{"compound": "LuCu2Si (lutetium copper silicide)", "space_group": "Cmcm, no. 63", "method": "PBEsol", "unit cell volume [Å³]": 242.7, "number of formula units Z": 4}
{"compound": "Au-In-Sn compound AuInSn3", "space_group": "Cc, no. 9", "method": "PBE", "unit cell volume [Å³]": 525.5, "number of formula units Z": 4}
{"compound": "Ti3Ni3GeSi2", "space_group": "P-6, no. 174", "method": "PBEsol", "unit cell volume (9 atoms) [Å³]": 117.1}
{"compound": "Si3As4", "space_group": "P31c", "method": "PBEsol", "unit cell volume (Z = 4) [Å³]": 635.3, "volume per atom [Å³]": 22.69}
{"compound": "As2S2Se", "space_group": "I41md, no. 109", "method": "r2SCAN+D3(BJ)", "unit cell volume (20 atoms) [Å³]": 575.6}
{"compound": "IrAs (iridium arsenide)", "space_group": "P63/mmc, no. 194", "method": "MACE-MPA-0 (machine-learned potential)", "unit cell volume [Å³]": 66.68, "number of atoms in the cell": 4}
{"compound": "In3Ga2Al2P7 (indium gallium aluminum phosphide)", "space_group": "R3m, no. 160", "method": "HSE03", "unit cell volume (hexagonal axes, Z = 3) [Å³]": 953.0, "volume per atom [Å³]": 22.69}
{"compound": "MgSiF6", "space_group": "P-31c", "method": "r2SCAN", "unit cell volume (Z = 2) [Å³]": 164.6, "volume per atom [Å³]": 10.29}
{"compound": "RbAgAu2Se2 (rubidium silver gold selenide)", "space_group": "C2/m, no. 12", "method": "optB88-vdW", "unit cell volume [Å³]": 352.7, "number of atoms in the cell": 12}
{"compound": "Na3Ba2Ir6B6 (sodium barium iridium boride)", "space_group": "I4/mmm, no. 139", "method": "r2SCAN+rVV10", "unit cell volume (34 atoms) [Å³]": 638.9}
{"compound": "LaGeNO2", "space_group": "Imma, no. 74", "method": "r2SCAN", "unit cell volume [Å³]": 231.4, "number of formula units Z": 4}
{"compound": "Sc3InAlN5 (scandium indium aluminum nitride)", "space_group": "Cm, no. 8", "method": "r2SCAN", "unit cell volume (20 atoms) [Å³]": 222.6, "volume per atom [Å³]": 11.13}
{"compound": "CrAl5", "space_group": "P-62m", "method": "optB88-vdW", "unit cell volume (Z = 1) [Å³]": 89.85}
{"compound": "hcp Tm", "space_group": "P63/mmc, no. 194", "method": "vdW-DF2", "unit cell volume [Å³]": 63.02, "number of atoms in the cell": 2}
{"compound": "CdI2-type HfS2", "method": "rVV10", "unit cell volume (3 atoms) [Å³]": 68.15, "volume per atom [Å³]": 22.72}
{"compound": "CsZnBr3 (cesium zinc bromide)", "space_group": "P63/mmc, no. 194", "method": "PET-OMat-S (machine-learned potential)", "unit cell volume [Å³]": 342.8, "number of atoms in the cell": 10}
{"compound": "ordered In0.75Ga0.25As", "space_group": "Amm2, no. 38", "method": "PBEsol", "unit cell volume (16 atoms) [Å³]": 428.6}
{"compound": "CuAu-type InGaP2", "method": "LDA", "unit cell volume [Å³]": 89.76, "number of formula units Z": 1}
{"compound": "Ga2NP", "space_group": "R3m, no. 160", "method": "PBEsol", "unit cell volume (hexagonal axes, 24 atoms) [Å³]": 372.1}
{"compound": "EuZrC4", "space_group": "C2/m", "method": "PBEsol", "unit cell volume (12 atoms) [Å³]": 153.3}
{"compound": "Lu2Si2O7", "space_group": "P43212, no. 96", "method": "PBEsol", "unit cell volume (44 atoms) [Å³]": 511.9}
{"compound": "Bi(OH)2F", "space_group": "P21/m, no. 11", "method": "r2SCAN+D4", "unit cell volume (12 atoms) [Å³]": 127.9}
{"compound": "Nb5C4 (niobium carbide)", "space_group": "I4/m, no. 87", "method": "r2SCAN", "unit cell volume (18 atoms) [Å³]": 222.3}
{"compound": "D022-MgAl3", "method": "HSE06", "unit cell volume (8 atoms) [Å³]": 141.2}